Simulation summary

Calculations on the (101) surface of MgIrGe (Pnma) with DFT (r2SCAN) yield a non-dissociative H₂O adsorption energy with the r2SCAN functional of -1.13 eV.